Q: What does PBEsol+DMFT give for Ni2Al [No. 140]?
A: The coefficient of the T-linear term in the electronic heat capacity is 6.090 mJ/(mol K²).

Task: estimate the PBEsol+DMFT result for Ni5AlSe2 [No. 139] (+2.25% biaxial strain in the (001) plane, other dimensions held).
Answer: coefficient of the T-linear term in the electronic heat capacity 13.344 mJ/(mol K²)

Q: What does PBEsol+DMFT give for Ca4Fe4P4C3N [I4mm]?
A: The coefficient of the T-linear term in the electronic heat capacity is 89.76 mJ/(mol K²).

Task: estimate the PBEsol+DMFT result for V3Cu [No. 65].
Answer: coefficient of the T-linear term in the electronic heat capacity 10.888 mJ/(mol K²)

Task: estimate the PBEsol+DMFT result for Nb2CoSi2 [No. 71].
Answer: coefficient of the T-linear term in the electronic heat capacity 9.095 mJ/(mol K²)

Task: estimate the PBEsol+DMFT result for Ir3Co4 [No. 44] (remark: not the ground state).
Answer: coefficient of the T-linear term in the electronic heat capacity 51.940 mJ/(mol K²)

Q: What does PBEsol+DMFT give for ZrNiCuAl [No. 216]?
A: The coefficient of the T-linear term in the electronic heat capacity is 4.488 mJ/(mol K²).

Task: estimate the PBEsol+DMFT result for a free-standing 2D crystal of TaCoTe5 [No. 63] (1 layer).
Answer: coefficient of the T-linear term in the electronic heat capacity 9.114 mJ/(mol K²)

Q: What does PBEsol+DMFT give for Zr2VMnGe2 [No. 115]?
A: The coefficient of the T-linear term in the electronic heat capacity is 32.304 mJ/(mol K²).

Q: What does PBEsol+DMFT give for a (100) slab of ScNbSi [No. 129] (3.8 Å film)?
A: The coefficient of the T-linear term in the electronic heat capacity is 6.990 mJ/(mol K²).

Task: estimate the PBEsol+DMFT result for Ti6As2O [No. 12].
Answer: coefficient of the T-linear term in the electronic heat capacity 20.214 mJ/(mol K²)

Q: What does PBEsol+DMFT give for a slab cut parallel to the (001) plane of RuFeIr3 (about 10 Å thick (on the ordered crystal's own axes), with Co for the outermost Ir)?
A: The coefficient of the T-linear term in the electronic heat capacity is 32.430 mJ/(mol K²).

Q: What does PBEsol+DMFT give for Ru2Cu7Al3 [No. 119] (+1% biaxial strain in the (001) plane)?
A: The coefficient of the T-linear term in the electronic heat capacity is 20.94 mJ/(mol K²).

Q: What does PBEsol+DMFT give for Co2Cu3In5 [No. 156] (at 8 GPa)?
A: The coefficient of the T-linear term in the electronic heat capacity is 38.06 mJ/(mol K²).

Task: estimate the PBEsol+DMFT result for Mn5B3 [No. 140].
Answer: coefficient of the T-linear term in the electronic heat capacity 71.192 mJ/(mol K²)

Task: estimate the PBEsol+DMFT result for ZrPdPt7 [Fmm2].
Answer: coefficient of the T-linear term in the electronic heat capacity 20.250 mJ/(mol K²)